compound, space group, functional, "electrons per atom (filled shells, Sb 5p)", "band centre from the Fermi level (filled shells, Sb 5p) [eV]"
Cs5 Pt1 Sb2, R-3m, r2SCAN+rVV10, 4.4, -1.35